When Ti3Sb2P6O24 (R3) is calculated with r2SCAN shifted to the HSE06 gap, the onset of direct absorption at 1 per μm is 3.86 eV, the computed onset above band gap is 0.01 eV, the onset of direct absorption at 10 per μm is 4.43 eV, the direct absorption at 589 nm is 0.00 per μm and the efficiency of an ideal solar cell 0.5 μm thick by direct absorption is 0.1 %.